First-principles data

## triclinic Ca4TiN4 (space group P-1, no. 2), (001) face, Ca termination above CaN, from the bulk band edges
HSE results
surface electron affinity: 0.09 eV